Task: estimate the r2SCAN+rVV10 with HSE06 band edges result for a MgSe<sub>2</sub>(100) [Pa-3]/tin dioxide (110) [P4<sub>2</sub>/mnm] junction.
Answer: VBO (MgSe<sub>2</sub> relative to SnO<sub>2</sub>) 2.37 eV and CBO (MgSe<sub>2</sub> relative to SnO<sub>2</sub>) 2.18 eV